Simulation summary

With mBEEF, we obtain for In2Al2P3Sb (R3m) a unit-cell volume (hexagonal axes, 24 atoms) of 603.4 Å³.